Calculated properties

| crystal | symmetry | system | method | Ir isomer shift relative to Ir metal [mm/s] |
|---|---|---|---|---|
| intermetallic CaIrAl5 | P4/mmm | iridium-193 Mössbauer spectra | r²SCAN | 0.81 |